First-principles data

## defect chalcopyrite cadmium aluminum selenide
r²SCAN+rVV10 and r²SCAN results
C16: -1.5 GPa

## tetragonal C₂₄H₂₀AlCl₄P in I-4, no. 82
r²SCAN+rVV10 shifted to the HSE06 gap results
n_⊥c (λ = 589 nm): 1.85
refractive index n in the crystallographic c direction at λ = 589 nm: 1.77

## CoPt2O6 in P-31m
r²SCAN+U results
log-log slope of magnetic moment versus volume: 0.02
K: 150 GPa

## trigonal PbClI in P3m1, no. 156, ultrathin sheet, 1 monolayer
HSE12 results
remark: doubtful
CBM depth below vacuum: 3.45 eV